DFT results

formula, space group, functional, result
CsFeO2, Cc, DFT-HSE06, cell volume 593.3 Å³; number of formula units Z 8; volume per atom 18.54 Å³
Ca2Rh, Fm-3m, DFT-HSE06, unit cell volume (Z = 4) 332.7 Å³
Na2SeO4, Cmcm, DFT-PBEsol, conventional cell volume 391.6 Å³; number of atoms in the cell 28
Ga4Ca3Sr3As8, C2, rev-vdW-DF2, cell volume 938.8 Å³; number of formula units Z 2; volume per atom 26.08 Å³
NbCaBa2O6, C2/m, MACE-MPA-0 (machine-learned potential), unit cell volume (20 atoms) 318.0 Å³
ZnMgO2, P-4m2, DFT (LDA), cell volume V (4 atoms) 46.50 Å³
In3La, Pm-3m, DFT-r2SCAN, cell volume (4 atoms) 108.3 Å³; volume per atom 27.08 Å³
LaLuS2F2, C2/m, PET-MAD-S 1.6 (machine-learned potential), cell volume V (24 atoms) 426.3 Å³; volume per atom 17.76 Å³
Nb3Sb, Pm-3n, DFT-PBEsol, unit cell volume (Z = 2) 143.4 Å³; volume per atom 17.93 Å³
TiZrO4, Pmma, DFT-r2SCAN, volume of the conventional unit cell 280.5 Å³; number of atoms in the cell 24; volume per atom 11.69 Å³
In4Al2N4SbP, Cm, HISS, unit-cell volume 412.5 Å³; number of atoms in the cell 24
SbAsTe3, P21/m, r2SCAN+rVV10, unit-cell volume 311.4 Å³; number of atoms in the cell 10; volume per atom 31.14 Å³
Ti2LaCsO6, C2/m, DFT-r2SCAN, cell volume V (20 atoms) 349.8 Å³
AlNb2C MAX phase, P63/mmc, DFT-r2SCAN, unit cell volume (Z = 2) 116.2 Å³; volume per atom 14.52 Å³
CuAl2-type Fe2B, -, DFT-r2SCAN, volume of the unit cell 109.9 Å³; number of atoms in the cell 12; volume per atom 9.160 Å³
InTlCuAgSe4, I-4, DFT (LDA), volume of the unit cell 410.2 Å³; number of formula units Z 2
Cs2RbTlCu4Ge4Se12, P4cc, DFT-HSE06, conventional cell volume (48 atoms) 1480 Å³
Ag2LiSb, Fm-3m, DFT-PBEsol, unit cell volume 292.3 Å³; number of atoms in the cell 16
Al3Cu7, C2/m, SevenNet-l3i5 (machine-learned potential), unit-cell volume 251.3 Å³; number of atoms in the cell 20; volume per atom 12.57 Å³
InAg2Au6, C2/m, SevenNet-l3i5 (machine-learned potential), unit cell volume (Z = 2) 332.8 Å³
Al2GaScN4, P4mm, MS2, volume of the unit cell 75.90 Å³; number of formula units Z 1
Fe3Mn3Nb2Zr2Si2, P-6m2, DFT-r2SCAN, unit-cell volume (Z = 1) 172.3 Å³
TaGa2AsO8, Cmmm, DFT-HSE06, unit cell volume (Z = 2) 244.0 Å³
calcite-type ScBO3, -, r2SCAN+U, "volume of the conventional unit cell (hexagonal axes, Z = 6) 300.6 Å³"